When V_Te in Mg3SeTe2 [#9] (site 4a at 0.39 0.25 0.64) is calculated with r2SCAN+rVV10 with HSE06 band edges (remark: further charges may be stable), the zero-phonon line energy E_ZPL for capture of an electron by the defect with charge +1 is 1.64 eV, the E_rel (e⁻ capture at q = +1) is 0.91 eV, the average phonon energy ⟨ħω⟩ for electron trapping at a defect of charge +1 is 18 meV, the HR factor S, lower limit (e⁻ capture, charge state +1) is 51.0, the classical energy barrier to non-radiative electron capture by the defect in charge state +1 is 0.15 eV and the emission peak energy for radiative electron capture in charge state +1 is 0.73 eV.
When CuHf2As3 [P-4m2] is calculated with HSE06, the DOS within ~0.2 eV of EF is 0.245 states/eV per atom, the Hill shear modulus is 51.68 GPa, the Young's modulus (Voigt–Reuss–Hill average) is 136.0 GPa, the second-order elastic constant C11 is 210.7 GPa, the second-order elastic constant C12 is 91.16 GPa and the second-order elastic constant C13 is 74.96 GPa.
When K2Sm2PaSe6 [C2/m] is calculated with HSE06 (remark: 4f levels left out), the calculated Eg is 2.03 eV.
When Au3La4Ni [#25] is calculated with r²SCAN, the shear modulus μ is 15 GPa and the Young's modulus is 41 GPa.
When CCoGd [#131] is calculated with r²SCAN, the Gd 5d PDOS at EF (states/eV/Gd atom) is 0.25, the Gd 4f PDOS at EF (states/eV/Gd atom) is 0.023, the Co 3d PDOS at EF (states/eV/Co atom) is 1.02 and the C 2p PDOS at EF (states/eV/C atom) is 0.087.
We ran r²SCAN on B2Ge2O8Sr [#62] (at 300 K) and found that its lattice thermal conductivity along the a axis is 3.6 W/m-K, its lattice thermal conductivity κl in the b direction is 3.3 W/m-K and its c-axis lattice thermal conductivity is 2.4 W/m-K.
When C7H9NO2S [#1] (+0.75% biaxial strain in the (100) plane) is calculated with revM11, the calculated Eg is 10.44 eV.
We ran r2SCAN+U on V_Sr[0] in monoclinic double perovskite NiO6Sr2Te (Sr-rich) and found that its defect formation energy is 10.22 eV.
We ran r²SCAN on Nb12VSn3 [Pmmm] and found that its total DOS at the Fermi energy calculated with SOC is 0.98 per eV per atom.
When F on S's site in 3R-MoS2 [R3m] (site 3a at 0 0 0.42, in the growth that favours it most) is calculated with r2SCAN+rVV10 with HSE06 band edges, the defect formation energy at the valence band maximum (q = +1) is 0.74 eV, the defect formation energy at the valence band maximum (q = 0) is 1.43 eV and the defect formation energy at the valence band maximum (q = -1) is 2.77 eV.
When W_Pt (site 3 of 3) in tetragonal AlPt3 [#127] (1 in 24) is calculated with SevenNet-l3i5 (machine-learned potential), the energy of substitution is 0.24 eV.
We ran r2SCAN+rVV10 on K4VS4 [P42/nmc] and found that its TC is 2.8 K, its mean-field ordering temperature is 3.7 K, its θCW is 3.7 K, its spin wave (SW) bandwidth WSW is 3.6 meV, its spin wave stiffness D is 14 meV Å² and its exchange stiffness coefficient is 0.02 pJ/m.
When Cl8Mn3Tl2 [#12] is calculated with HSE06, the largest absolute integrated magnetization in any Mn atomic sphere is 4.48 μ_B.
We ran r2SCAN + SOC on Cs2F6TlV [#166] and found that its orbital moment per V atom (M ∥ c) is -0.030 μ_B and its vanadium orbital moment m_orb for S ∥ a is -0.042 μ_B.
We ran an index that was given by hand on Co3MgSb3V2 [#44] (gap: HSE06, wavelength: 365, period: 100, width: 30, height: 150) (remark: with an index that was given by hand) and found that its wire-grid PER at 365 nm is 56.9 dB, its transmission of the wire grid at 365 nm is 58 %, its film refractive index at 365 nm is 3.99 and its k (film, λ = 365 nm) is 2.63.
When AgAsO3 [#15] is calculated with r²SCAN, the shear modulus μ is 11 GPa and the Young's modulus is 31 GPa.